Computed values

formula  space group  system  lab value  functional  computed band gap [eV]
Ba2AgCd4Al3  P-4m2  -  -  HSE06  0.0
BiPtTe (bismuth platinum telluride)  Pmn21, no. 31  -  BiPtTe (pyrite type): band gap 0 eV (a metal, no gap)  HSE06  0.0
KCdVBr6 (potassium cadmium vanadium bromide)  C2/c, no. 15  -  -  r2SCAN+U+rVV10  1.5
CmCl3  P63/m, no. 176  -  -  HSE06  5.6
RbFe2Cl6 (rubidium iron chloride)  C2, no. 5  -  -  HSE06  1.7
Mo2Ta2C3 (molybdenum tantalum carbide)  C2/m, no. 12  -  -  HSE06  0.0
LaPTe  Pnma, no. 62  -  -  HSE06  1.0
MgNbOsAl intermetallic  F-43m, no. 216  -  -  HSE06  0.8
C4H6ClN3Zn  P21/c, no. 14  -  -  HSE06  6.2
Zr2PtS6 (zirconium platinum sulfide)  P-3m1, no. 164  +1% strain applied along the [1-100] axis  -  r2SCAN+D3(BJ)  0.8
CaEuCu2As2  P-3m1  -  -  HSE06  0.0
Mg5PdIn2  I4/mmm  -  -  HSE03  0.0
SbSe3Sn  R3m, no. 160  -  -  r2SCAN+rVV10  0.0
MgGa5O8 (magnesium gallium oxide)  F-43m, no. 216  -  -  r2SCAN  0.0
C2H12N12O4  C2/c, no. 15  -  -  DD-r2SCANH  5.1
Pb3CdS4 (lead cadmium sulfide)  Pmm2, no. 25  -  -  LDA  0.3